First-principles data

| Crystal | Space group | System | Functional | Remark | Result |
|---|---|---|---|---|---|
| monoclinic ZnAs2 | - | small hole polaron | r2SCAN | no self-trapped carrier was found | stabilisation energy of the self-trapped state 0.00 eV |
| Dy3CuGeSe7 | No. 173 | excess electron self-trapped as a small polaron | r2SCAN | no self-trapped carrier was found | stabilisation energy of the self-trapped state 0.00 eV |
| Sr6ZrO8 | No. 225 | small hole polaron | r2SCAN | - | stabilisation energy of the self-trapped state 0.62 eV; height of the level above the top of the valence band 1.67 eV; distortion energy E_dist 1.05 eV |
| Ca2Bi2Se5 | P-3m1 | self-trapped hole | r2SCAN+rVV10 | no self-trapped carrier was found | stabilisation energy of the self-trapped state 0.00 eV |
| Ba3In2O6 | I4/mmm | self-trapped electron | r2SCAN | no self-trapped carrier was found | stabilisation energy of the self-trapped state 0.00 eV |
| CaSnF6 | No. 148 | excess electron self-trapped as a small polaron | r2SCAN | - | stabilisation energy of the self-trapped state 1.31 eV; trap level below the conduction band edge 3.44 eV; distortion energy E_dist 2.13 eV |
| Ba2InGaO5 | Imma | self-trapped electron | r2SCAN | no self-trapped carrier was found | stabilisation energy of the self-trapped state 0.00 eV |
| C9H7AgN2 | No. 4 | small hole polaron | r2SCAN+rVV10 | - | stabilisation energy of the self-trapped state 0.10 eV; height of the level above the top of the valence band 0.25 eV; distortion energy E_dist 0.15 eV |
| ScVO4 | No. 63 | excess electron self-trapped as a small polaron | r2SCAN | - | stabilisation energy of the self-trapped state 0.39 eV; trap level below the conduction band edge 1.34 eV; distortion energy E_dist 0.95 eV; barrier height for site-to-site hopping 0.29 eV |
| LiNbAs2O7 | P1 | self-trapped electron | r2SCAN | - | stabilisation energy of the self-trapped state 0.66 eV; trap level below the conduction band edge 1.54 eV; distortion energy E_dist 0.88 eV; barrier height for site-to-site hopping 0.28 eV |
| BeSiAsP | No. 24 | excess electron self-trapped as a small polaron | r2SCAN | no self-trapped carrier was found | stabilisation energy of the self-trapped state 0.00 eV |
| CaV2O6 | C2/m | self-trapped hole | r2SCAN | - | stabilisation energy of the self-trapped state 0.50 eV; height of the level above the top of the valence band 1.39 eV; distortion energy E_dist 0.89 eV |
| KS2O3 | No. 9 | small hole polaron | r2SCAN | - | stabilisation energy of the self-trapped state 0.98 eV; height of the level above the top of the valence band 2.16 eV; distortion energy E_dist 1.18 eV; barrier height for site-to-site hopping 0.38 eV |
| In2TiO5 | No. 62 | excess electron self-trapped as a small polaron | r2SCAN | no self-trapped carrier was found | stabilisation energy of the self-trapped state 0.00 eV |
| La3CuGeSe7 | No. 173 | small hole polaron | r2SCAN+rVV10 | no self-trapped carrier was found | stabilisation energy of the self-trapped state 0.00 eV |
| CdI2-type HfS2 | - | excess electron self-trapped as a small polaron | r2SCAN+rVV10 | no self-trapped carrier was found | stabilisation energy of the self-trapped state 0.00 eV |